First-principles data

ZnLaAg2 (space group R-3m, #166)
functional: DFT-PBEsol
conventional cell volume (hexagonal axes): 261.7 Å³
number of atoms in the cell: 12

BaSrHf2O6 (space group R3, #146)
functional: DFT (r2SCAN)
volume of the conventional unit cell (hexagonal axes): 462.8 Å³
number of formula units Z: 3
volume per atom: 15.43 Å³

Ag6TaNbTe8 (space group P-4m2)
functional: r²SCAN+rVV10
unit cell volume: 511.2 Å³
number of formula units Z: 1

InAl3O6 (space group R3, #146)
functional: SCAN
unit-cell volume (hexagonal axes): 281.3 Å³
number of atoms in the cell: 30

GeTa2Te4 (space group C2/c)
functional: DFT (r2SCAN)
cell volume (Z = 4): 783.4 Å³
volume per atom: 27.98 Å³

Sc2InN3 (space group Immm, #71)
functional: DFT (LDA)
cell volume (12 atoms): 135.8 Å³

Cs4RuO5 (space group C2, #5)
functional: DFT (r2SCAN)
unit cell volume (Z = 2): 469.6 Å³

NiCu (space group Pmma, #51)
functional: EAM (force field)
cell volume V (Z = 2): 46.12 Å³

Mn2Co3Ni3 (space group P4mm)
functional: SevenNet-0 (machine-learned potential)
conventional cell volume (Z = 1): 89.40 Å³

Cu2ZnGa2Se4S (space group Cm, #8)
functional: DFT (r2SCAN)
unit-cell volume: 427.1 Å³
number of formula units Z: 2

Sc2InAl3N6 (space group Pm, #6)
functional: PET-OMat-S (machine-learned potential)
unit-cell volume (Z = 1): 122.9 Å³

V3PdCu (space group Fmm2, #42)
functional: hybrid DFT (HSE06)
volume of the unit cell (Z = 4): 262.4 Å³

TaPdGe (space group P-6m2, #187)
functional: PET-OMat-S (machine-learned potential)
unit cell volume (Z = 1): 48.20 Å³

CsK2BiF6 (space group R3, #146)
functional: DFT (r2SCAN)
unit-cell volume (hexagonal axes): 651.2 Å³
number of formula units Z: 3

Al2GaB3N6 (space group Cm)
functional: DFT-PBEsol
volume of the conventional unit cell: 199.4 Å³
number of formula units Z: 2
volume per atom: 8.309 Å³

BaCaPb4 (space group Pnma, #62)
functional: HISS
cell volume V: 813.6 Å³
number of formula units Z: 4